Simulation summary

## Li2Mn3SbO8 (C2/m)
HSE06 results
computed bandgap: 2.09 eV

## kalsilite-type KFeSiO4
r2SCAN+U shifted to the HSE06 gap results
photon energy at which the direct absorption coefficient reaches 1 μm⁻¹: 4.63 eV
computed energy difference ΔE (absorption onset minus band gap): 0.01 eV
photon energy at which the direct absorption coefficient reaches 10 μm⁻¹: 4.75 eV
589 nm absorption coefficient due to k-conserving transitions: 0.00 per μm
theoretical maximum power conversion efficiency of a 0.5 μm thick solar cell from direct absorption: 0.0 %

## tetragonal Ni-In-Cu compound NiInCu2 (I-4m2)
PBEsol results
remark: without LO-TO splitting
highest Γ-point phonon frequency: 233 cm^-1

## ε-FeO(OH)
r2SCAN+U results
VB1–VB2 splitting in the spin channel of the VBM: 0.63 eV

## triclinic C24H32FeN8O4 (P-1)
r2SCAN+rVV10 results
main component Vzz of the EFG tensor at Fe: 18.8 ×10²¹ V/m²
asymmetry parameter of the electric field gradient at Fe: 0.13

## orthorhombic Sc-Pt-Cu compound ScPtCu (Cmcm)
r²SCAN results
B0: 149 GPa

## orthorhombic PtGe2(010) on B1 MgO(100)
r2SCAN+rVV10 results
shortest film–substrate distance: 2.20 angstrom
potential step due to the interface dipole: 2.44 eV

## Nb2O2F3 (C2/c), (100) surface, ending in half a plane of F over F and Nb, from the bulk band edges
r²SCAN results
conduction band minimum below the vacuum level: 5.31 eV

## monoclinic HfO2, Mg-Sr pair (Mg(Hf)–Sr(Hf))
r²SCAN results
remark: the host may rearrange around Mg_Hf–Sr_Hf(-2); Mg_Hf–Sr_Hf(-4) may not be converged
E(2−/4−) - E_VBM: 1.47 eV

## tetragonal europium tantalum oxide EuTa2O6 (P4/mmm)
r²SCAN results
minimum Ta–O interatomic distance: 1.91 angstrom
minimum Eu–O interatomic distance: 2.69 angstrom

## orthorhombic Mg5(BO3)3F (Pnma), Al incorporated on the Mg sublattice (Al(Mg)), Wyck. 4c, x/a = 0.08, y/b = 0.25, z/c = 0.0
r2SCAN with HSE06 band edges results
number of unpaired electrons (q = +1): 0.00
number of unpaired electrons (q = 0): 1
number of unpaired electrons (q = -1): 0.00

## tetragonal lanthanum nickel indium silicide La2Ni3InSi4 (P-4m2)
r²SCAN results
free-carrier plasma energy without interband screening: 4.05 eV
minimum Drude plasma frequency over polarization directions: 2.20 eV
lowest plasmon energy ħω_pl: 15.15 eV
αs (opaque sample): 48 %
luminous transmittance of a 10 nm thick film: 27 %
width of the energy range where the principal components of Re ε differ in sign: 0.00 eV

## rhombohedral magnesium yttrium niobium oxide Mg2YNbO6 (R3)
MVS results
remark: doubtful
harmonic average of the effective mass of holes over crystal directions: 3.994 m_e

## α-SnO
r2SCAN+rVV10 results
B0: 46 GPa
expt.: bulk modulus 35 GPa

## tetragonal SrAlGeF (P4/nmm), holes
r2SCAN + spin-orbit coupling results
remark: The undoped crystal's own electrons and holes change the coefficient by 10 μV/K or more up to 10²⁰ per cm³ at 300 K, up to 10²⁰ at 600 K and up to 10²¹ at 900 K, and the second set's often at heavier doping and lower temperature too. Those values hang on the overlap, and on giving electrons and holes the same relaxation time. r2SCAN can close a real gap. HSE06 gives these bands no gap
(PF/τ)_max (900 K, abs(S) ≥ 100 μV/K): 53 ×10¹⁰ W/(m K² s)

## tetragonal B4CO4 (I-4), external pressure of 10 GPa
r²SCAN results
min. optical phonon freq. at Γ (imag. as negative): 504.4 cm^-1
lattice thermal conductivity at 300 K, averaged over x, y and z: 189.2 W m⁻¹ K⁻¹
lattice thermal conductivity κ⊥ (normal to c) at 300 K: 190.4 W m⁻¹ K⁻¹
lattice thermal conductivity parallel to c (300 K): 186.7 W m⁻¹ K⁻¹
average lattice thermal conductivity of the isotopically pure crystal at 300 K: 204.1 W m⁻¹ K⁻¹

## film of Hf3Bi on a-HfO2
r2SCAN with HSE06 band edges results
remark: a learned potential made the glass; doubtful
barrier height ΦBp: 4.48 eV

## CdBeSe2 (Pmn21)
r²SCAN results
effective e33 along the optimum direction: 0.11 C m⁻²
maximum longitudinal piezoelectric strain coefficient: 1.7 pC/N
largest shear piezoelectric modulus d: 3.3 pC/N
hydrostatic charge coefficient dh (absolute value): 0.9 pC/N
largest longitudinal piezoelectric voltage constant: 21.1 mV m/N
highest thickness coupling coefficient k_t²: 0.2 %

## orthorhombic CdSiAsP (I212121), interstitial H atom (H(i)), at the chemical potential limit most favorable to the defect
r2SCAN with HSE06 band edges results
formation energy E_f of the defect with charge +1 for a Fermi level at the top of the valence band: 0.54 eV
formation energy E_f of the defect with charge -1 for a Fermi level at the top of the valence band: 2.89 eV

## LaCrN2 (Cmce)
r²SCAN results
maximum ρλ over the transport axes: 36.3 ×10⁻¹⁶ Ω m²

## trigonal Hf2(CN2)N2 (P-3m1), Sb incorporated on the Hf sublattice (Sb(Hf))
the study of a defect (r2SCAN, along one configuration coordinate) results
FWHM of the defect emission band at 300 K: 0.56 eV
HR factor of the defect: 11.3

## cubic lithium iron hydride Li4FeH6 (Im-3m)
r2SCAN shifted to the HSE06 gap results
refractive index in the long-wavelength limit: 1.80
ε_inf: 3.23
n(589 nm): 1.84
reciprocal dispersive power: 28
photon energy at which the direct absorption coefficient reaches 1 μm⁻¹: 4.19 eV
computed energy difference ΔE (absorption onset minus band gap): 0.29 eV

## rhombohedral Au-Zn-Ga compound Au4ZnGa2 (R-3m)
r²SCAN results
width of the energy range where the principal components of Re ε differ in sign: 0.00 eV
⟨ε2^inter⟩ (800–2500 nm): 42

## rhombohedral sodium tin antimonide NaSnSb (R3m)
PET-OMat-S+D3(BJ) (machine-learned potential) results
VRH shear modulus G: 14.57 GPa
Young's modulus (Voigt–Reuss–Hill average): 36.90 GPa
elastic stiffness c11: 53.42 GPa
elastic stiffness c12: 16.07 GPa
elastic stiffness c13: 17.59 GPa
elastic stiffness c33: 33.22 GPa

## cubic Zr4GeSn3 (P-43m)
SCAN results
average DOS within approximately ±0.2 eV of the Fermi level: 0.340 states/eV per atom

## cubic vanadium ruthenium arsenide VRuAs (F-43m)
r²SCAN results
static relative permittivity: 45.0

## triclinic SeF (P1)
r2SCAN+rVV10 results
avg. Bader charge (Se): 0.64 e
avg. Bader charge (F): -0.64 e

## monoclinic manganese vanadium oxide MnV2O4 (P21/c)
r2SCAN+U results
hole effective mass at 26° from the normal to the bc plane: 3.2 m_e
hole mass mh at 12 degrees from [10−1]: 3.9 m_e

## tetragonal Ba-Mg-Ag compound Ba5MgAg4 (P4/mmm)
r²SCAN results
λ at the reflectance dip: 660 nm
reflectance R(λ_dip): 26 %

## monoclinic lithium thallium vanadium iodide LiTlVI6 (C2)
r2SCAN+U+rVV10 results
DOS at the Fermi level (SOC included): 0.54 per eV per atom

## orthorhombic La-Fe-Sn compound La3Fe2Sn7 (Cmmm), 119Sn Mössbauer spectrum
r²SCAN results
⟨δ⟩ relative to CaSnO3 or SnO2: 2.09 mm/s

## monoclinic Y2O2(O2) (C2/m), interstitial H atom (H(i))
r2SCAN with HSE06 band edges results
remark: further charges may be stable
E(+/−) - E_VBM: 2.21 eV
E_CBM - E(+/−): 3.53 eV